DFT results

1. AuV2O6 (Ibam): r2SCAN+U mean Bader charge on gold atoms 1.04 e, mean Bader charge on vanadium atoms 2.29 e, mean Bader charge on oxygen atoms -0.94 e
2. YTaRh2 intermetallic (No. 123): DFT-r2SCAN mean Bader charge on yttrium atoms 1.53 e, mean Bader charge on tantalum atoms 1.43 e, mean Bader charge on rhodium atoms -1.48 e
3. palladium selenide (Pd8Se) (No. 189): DFT-r2SCAN mean Bader charge on palladium atoms 0.00 e, mean Bader charge on selenium atoms 0.02 e
4. BaCa4Mg2 (Cmmm): DFT-r2SCAN mean Bader charge on barium atoms 1.14 e, mean Bader charge on magnesium atoms -1.71 e
5. copper zinc palladium oxide (CuZnPdO4) (No. 74): r2SCAN+U mean Bader charge on copper atoms 1.23 e, mean Bader charge on zinc atoms 1.35 e, mean Bader charge on palladium atoms 1.50 e, mean Bader charge on oxygen atoms -1.02 e
6. TlSe-type InGaSe2: r2SCAN+rVV10 mean Bader charge on indium atoms 0.56 e, mean Bader charge on gallium atoms 1.07 e, mean Bader charge on selenium atoms -0.81 e
7. FeRu4Ir3 intermetallic (No. 31): DFT-r2SCAN mean Bader charge on iron atoms 0.72 e, mean Bader charge on ruthenium atoms 0.12 e, mean Bader charge on iridium atoms -0.40 e
8. yttrium copper silicide (Y2CuSi2) (No. 12): DFT-r2SCAN mean Bader charge on yttrium atoms 1.55 e, mean Bader charge on copper atoms -0.53 e, mean Bader charge on silicon atoms -1.28 e
9. barium iron germanide (Ba2Fe5Ge4) (No. 2): DFT-r2SCAN mean Bader charge on barium atoms 1.25 e, mean Bader charge on iron atoms 0.21 e, mean Bader charge on germanium atoms -0.88 e
10. NbNiCuAl (F-43m): DFT-r2SCAN mean Bader charge on niobium atoms 1.05 e, mean Bader charge on nickel atoms -1.36 e, mean Bader charge on copper atoms -1.03 e, mean Bader charge on aluminum atoms 1.34 e
11. Ba4Nb2TeO12 (R3m): DFT-r2SCAN mean Bader charge on barium atoms 1.62 e, mean Bader charge on niobium atoms 2.77 e, mean Bader charge on tellurium atoms 3.36 e, mean Bader charge on oxygen atoms -1.28 e
12. K3Fe(CN)6 (No. 14): DFT-r2SCAN mean Bader charge on potassium atoms 0.89 e, mean Bader charge on iron atoms 1.22 e, mean Bader charge on carbon atoms 0.82 e, mean Bader charge on nitrogen atoms -1.46 e
13. scandium cobalt boride (ScCoB) (No. 62): DFT-r2SCAN mean Bader charge on scandium atoms 1.59 e, mean Bader charge on cobalt atoms -0.62 e, mean Bader charge on boron atoms -0.97 e
14. cobalt bloom (Co3(AsO4)2·8H2O): r2SCAN+U+rVV10 mean Bader charge on cobalt atoms 1.46 e, mean Bader charge on hydrogen atoms 0.64 e, mean Bader charge on arsenic atoms 2.79 e, mean Bader charge on oxygen atoms -1.26 e
15. Cs2LiLaAt6 (No. 225): r2SCAN+rVV10 mean Bader charge on cesium atoms 0.85 e, mean Bader charge on lithium atoms 0.90 e, mean Bader charge on lanthanum atoms 1.77 e, mean Bader charge on astatine atoms -0.73 e
16. WMoNiRu intermetallic (No. 47): DFT-r2SCAN mean Bader charge on tungsten atoms 0.53 e, mean Bader charge on molybdenum atoms 0.53 e, mean Bader charge on nickel atoms -0.42 e, mean Bader charge on ruthenium atoms -0.64 e